Calculated properties

crystal	space group	system	method	result
cubic ytterbium hexaboride (YbB₆)	Pm3̄m	(111) surface plane, terminated by 3 B, with Yb beneath	r²SCAN	isotropic part of the surface stress tensor (positive for tension) 0.6 N/m
trigonal NaCaPuCl₆	P3̄1c	-	HSE	computed direct band gap 3.69 eV
rhombohedral Ni₂InSbO₆	R3	-	r2SCAN+U	net spin moment 0.0 μB per atom
tetragonal BaSr₂AsN	P4/mmm	-	HSE06+SOC	intrinsic conductivity per unit relaxation time (σ/τ) at room temperature 8.2e-05 ×10¹⁸ per Ω m s; intrinsic conductivity per unit relaxation time (σ/τ) at T = 600 K 0.029 ×10¹⁸ per Ω m s; intrinsic conductivity per unit relaxation time (σ/τ) at T = 900 K 0.28 ×10¹⁸ per Ω m s
trigonal NiCu₂Zn₃	P3̄m1	-	GGA-PBEsol	formation energy -0.1 eV atom⁻¹
orthorhombic V₁₅Au	Pmmm	-	r²SCAN	unscreened plasma frequency 2.59 eV; rms electron group velocity at EF 1.81 ×10⁵ m/s; ρ0 × λ 14.6 ×10⁻¹⁶ Ω m²; smallest principal plasma frequency 2.03 eV; max. plasma freq. 2.91 eV; ρλ along the most favorable axis 11.6 ×10⁻¹⁶ Ω m²
monoclinic NaGaP	C2/m	-	derived from HSE06, and from the study of doping limits (r2SCAN, against HSE06's band edges)	energy difference between the n-type and p-type doping limits 1.54 eV
orthorhombic CaNiRh	Imma	-	r²SCAN	unscreened plasma frequency 3.23 eV; rms electron group velocity at EF 3.34 ×10⁵ m/s; ρ0 × λ 16.9 ×10⁻¹⁶ Ω m²; smallest principal plasma frequency 2.93 eV; max. plasma freq. 3.59 eV; ρλ along the most favorable axis 15.8 ×10⁻¹⁶ Ω m²